DFT results

Compound & Symmetry & Case & Theory & Remark & Result \\
\hline
Ca3TeO6 & P21/c & - & r2SCAN+rVV10 & - & energy of formation -2.7 eV per atom \\
Mg5Au4Zn4 & I4/m & - & r2SCAN & - & shear modulus 22.4 GPa; Young's modulus 61.7 GPa; Poisson ratio 0.37; density 8.38 g/cm³; hydrostatic bulk modulus 82.2 GPa; universal anisotropy index 1.6 \\
Y2Pd2Ge3 & Cmcm & - & r2SCAN & - & wavelength (dip in reflectance) 660 nm; reflectance (dip in reflectance) 46 % \\
hexagonal Ti(10-10)/tetragonal CdAs2(110) stack & - & - & r2SCAN+rVV10 & - & shortest distance across 2.46 Å; interface dipole 0.03 eV \\
K6CoSe4 & P63mc & - & r2SCAN+rVV10 & - & energy above hull 0.0 meV/atom; cohesive energy 3.10 eV/atom; density 2.93 g/cm³ \\
CuPt2Te4 & Cmmm & - & r2SCAN+rVV10 & - & energy of formation -0.3 eV per atom \\
TaRhSn & F-43m & - & GW (G₀W₀@r2SCAN) & - & calculated band gap 1.3 eV \\
Mo2N & P63/mmc & paired Mo-on-N and N-on-Mo antisites, charge: 0 & r2SCAN & ends as another defect, in which an exchanged atom lies far from the site that it was given & energy to exchange two nearby atoms 8.10 eV \\
TmOI & P4/nmm & N on O's site & r2SCAN+rVV10 with HSE06 band edges & further charges may be stable & unpaired electrons (charge 0) 1; unpaired electrons (charge -1) 0.00 \\
TeSeBr & Cmcm & - & r2SCAN+rVV10 & - & permittivity at 633 nm (ε1) 8.9; permittivity at 633 nm (ε2) 3.3 \\
InGaF4 & C2/c & electrons & r2SCAN + SOC & - & highest power factor over relaxation time (300 K) 9.5 ×10¹⁰ W/(m K² s); highest power factor over relaxation time (600 K) 25 ×10¹⁰ W/(m K² s); highest power factor over relaxation time (900 K) 43 ×10¹⁰ W/(m K² s) \\
RaGdCuSe3 & Cmcm & - & r2SCAN+rVV10 & - & electron density of states mass 0.61 m_e; effective density of conduction states at 300 K 1.2e+19 per cm³; distance to the next conduction band of its spin 0.46 eV; hole mass 0.83 m_e; hole density of states mass 0.92 m_e; effective density of valence states at 300 K 2.2e+19 per cm³ \\
CuAl & P213 & - & r2SCAN & - & unscreened plasma energy of free electrons 4.59 eV; lowest plasmon 17.02 eV; plasmonic quality −ε1/ε2 at 633 nm 0.47; sunlight absorbed by an opaque piece 27 %; daylight through a 10 nm film 9 %; mean interband ε2 from 800 to 2500 nm 58 \\
NaLiO & P4/nmm & - & r2SCAN & - & electrons per atom (filled shells, O 2p) 5.5; band centre from the valence band top (filled shells, O 2p) -1.01 eV \\
Sr2As6O11 & P1 & electrons & HSE06 + SOC & - & Seebeck coefficient at 300 K (doping 1e+18 per cm³) -633 μV/K; Seebeck coefficient at 300 K (doping 1e+19 per cm³) -435 μV/K; Seebeck coefficient at 300 K (doping 1e+20 per cm³) -241 μV/K; Seebeck coefficient at 300 K (doping 1e+21 per cm³) -69 μV/K \\
Na2FeSnS4 & I-4 & - & r2SCAN+rVV10 & - & net moment 0.5 μB per atom \\
orthorhombic MgGeN2 & - & (120) surface & r2SCAN & - & surface energy 1.9 J/m² \\
GaVF4 & C2/c & - & r2SCAN+U & - & effective density of valence states at 300 K 3.1e+20 per cm³; distance to the next valence band of its spin 0.00 eV; distance to the valence top of the other spin 0.02 eV \\
a-HfSiO4 covered by crystalline HfN, interfacial oxygen 4.5 nm⁻² & - & - & r2SCAN & a learned potential made the glass; this method failed its lab check & effective work function 4.128 eV \\
Nb2IrZn & P4/mmm & - & r2SCAN & - & volume 16 Å³ per atom \\
Sc4SbS2 & Cmcm & biaxial ε∥ = -3%, (001) plane & HSE06 & - & density of states within about 0.4 eV of the Fermi level 0.390 states/eV per atom; energy relative to the unstrained cell 17.57 meV/atom; mean in-plane stress, positive in tension -4.727 GPa \\
BaAg2SiS4 & I222 & - & r2SCAN & - & lowest optical phonon at the zone centre (negative if imaginary) 33.05 cm⁻¹ \\
CeOs2B2 & Fddd & - & r2SCAN & - & states at the Fermi level 0.89 per eV per atom \\
Hf2TiS6 & P-3m1 & - & rev-vdW-DF2 & - & calculated band gap 0.3 eV \\